Formula  Space group  System  Functional  Remark  Result
monoclinic CuRhCa₄  C2/c, no. 15  -  r²SCAN  -  N_3d(EF) of Ca in states/(eV·Ca atom) 0.39; N_4d(EF) of Rh in states/(eV·Rh atom) 0.18; N_3d(EF) of Cu in states/(eV·Cu atom) 0.037
Ba2AgSbO6  I4/m  holes  r²SCAN + SOC  The undoped crystal's own electrons and holes change the coefficient by 10 μV/K or more up to 10¹⁸ per cm³ at 600 K and up to 10²⁰ at 900 K, and the second set's often at heavier doping and lower temperature too. Those values, of which some even have their sign reversed, hang on the gap, and on giving electrons and holes the same relaxation time. r2SCAN usually makes a gap too narrow. HSE06 gives these bands a gap of 1.86 eV  Seebeck coefficient at 600 K and a carrier concentration of 1e+18 cm⁻³ 769 μV K⁻¹; Seebeck coefficient at 600 K and a carrier concentration of 1e+19 cm⁻³ 653 μV K⁻¹; Seebeck coefficient at 600 K and a carrier concentration of 1e+20 cm⁻³ 456 μV K⁻¹; Seebeck coefficient at 600 K and a carrier concentration of 1e+21 cm⁻³ 261 μV K⁻¹
tetragonal Al₂In₂P₃As  P4̄m2, no. 115  uniaxially strained by +3% along [110]  PBEsol  without LO-TO splitting  maximum zone-center phonon frequency (no LO-TO splitting) 404 cm-1
SiSn (Sn fraction 0.09375)/SiGe (Ge fraction 0.28125) heterojunction grown on Si(001)  -  -  HSE06 + SOC  -  CBM of the second layer relative to the first layer 0.120 eV; calculated band gap Eg of the first layer 0.693 eV; calculated band gap Eg of the second layer 0.915 eV
cubic C(110) on top of Cu₂SiS₃(010)  -  -  r²SCAN+rVV10 with HSE06 band edges  -  VBM of the film relative to the substrate -0.61 eV; CBM of the film relative to the substrate 2.19 eV
monoclinic PdCoSe₄  P2/m, no. 10  -  r²SCAN+rVV10  -  stiffness coefficient c11 69.2 GPa; stiffness coefficient c12 38.4 GPa; stiffness coefficient c13 45.5 GPa; stiffness coefficient c22 153 GPa; stiffness coefficient c23 55.9 GPa; stiffness coefficient c33 179 GPa
cubic CoMnTaTi  F4̄3m, no. 216  -  r²SCAN  -  magnetization M 0.27 μB/atom
2H-TaS₂  P6₃/mmc, no. 194  biaxial ε∥ = -1.5%, (0001) plane  HSEsol  -  density of states within about 0.2 eV of the Fermi energy 0.601 states/eV per atom
monoclinic AgBrCl  P2₁/m, no. 11  -  vdW-DF-C09  -  density of states within about 0.2 eV of the Fermi energy 0.794 states/eV per atom; Voigt–Reuss–Hill shear modulus 7.93 GPa; Young's modulus (Voigt–Reuss–Hill average) 21.55 GPa; νH 0.359
monoclinic Ce₂LiK₃S₆  C2/m, no. 12  -  HSE06  -  calculated minimum direct energy gap 2.56 eV; calculated Eg^SOC 2.41 eV
Ni₃Si contact to Ge(110)  -  -  r²SCAN  -  interface energy 0.72 J/m²
monoclinic BiInBa₂P  P2₁/m, no. 11  -  r²SCAN+rVV10  -  In–P nearest-neighbor distance 2.49 Å; In–Bi nearest-neighbor distance 2.92 Å; Ba–P nearest-neighbor distance 3.06 Å